Aurivillius-phase Bi2O9SrTa2 (Cmc21), vanadium on the Ta site by DFT-HSE06 => charge-state transition level (−1/−2) referenced to the VBM 2.84 eV, charge-state transition level (−1/−2) under the CBM 0.93 eV
K3O2S2V (P21/c) by DFT-r2SCAN => formation energy -1.9 eV/atom
ordered Hf0.5Zr0.5SnS4 (C2/m), -2.4% biaxial strain in the (001) plane by DFT-r2SCAN => first-shell Sn bond distance (max.) 2.606 Å, ε⊥ (normal to the (001) plane) 1.043 %
I4O12Pu (P42/n), (110)-oriented surface, top layer O, then I2O2 by r2SCAN+rVV10 => mean in-plane tensile surface stress 0.1 N/m
FeLa2N3 (C2/c) by DFT-r2SCAN => shear modulus 66.6 GPa, elastic modulus 170 GPa, lateral contraction ratio ν 0.28, density 6.85 g/cm^3, modulus of hydrostatic compression 121 GPa, universal elastic anisotropy (AU) 0.43
Ga2La2Sn (Cmcm) by DFT-r2SCAN => compression modulus 64 GPa
CaLa3Pt8 (R3m) by DFT-r2SCAN => density of states at the Fermi level with spin-orbit coupling 0.55 per eV per atom, cohesion energy calculated with SO coupling 5.68 eV/atom
BaGaPd2Sn (P4/nmm) by DFT-r2SCAN => bandgap calculated with spin–orbit coupling (SOC) 0.00 eV
ordered PbCdS1.75Se0.25 (P3m1) by DFT-HSE06 => computed E_gap 1.6 eV
Au2CdGeS4 (Pmn21), -0.8% biaxial strain in the (100) plane by DFT-r2SCAN => first-shell Cd bond distance (max.) 2.959 Å, ε⊥ (normal to the (100) plane) 0.569 %
HfNbTe4 (C2/m) by r2SCAN+rVV10 => average Bader volume per Hf atom 14.6 Å³, average Bader volume per Nb atom 15.9 Å³, average Bader volume per Te atom 35.5 Å³
AlCu (Pnma), on the lattice of AuAl by DFT-PBEsol (remark: without LO-TO splitting) => top zone-centre optical mode 250 cm⁻¹
double perovskite Ba2MnMoO6 by r2SCAN+U => elongation of the equilibrium crystal shape 1, degree of flatness of the equilibrium particle shape 1, Wulff-averaged surface energy 0.96 J/m^2, ΔEf (5 nm particle) -2.554 eV/atom
orthorhombic FeLuO3 (Pnma) by r2SCAN+U => shear modulus 91.7 GPa, elastic modulus 238 GPa, lateral contraction ratio ν 0.30, density 8.44 g/cm^3, modulus of hydrostatic compression 196 GPa, universal elastic anisotropy (AU) 0.17 [expt.: density = 8.46 g/cm³ (single crystal, X-ray density, X-ray diffraction)]
P63/mmc Er(0001) on P42/mnm SnO2(100) by r2SCAN+rVV10 => shortest interatomic distance across the interface 2.10 Å, interface dipole -2.39 eV
BiInSe3 (Cmc21), V_Se defect, site 4a at 0 0.08 0.34 by DD-RSH-CAM (remark: further charges may be stable) => charge-state transition level (+2/0) referenced to the VBM 1.20 eV, charge-state transition level (+2/0) under the CBM 0.35 eV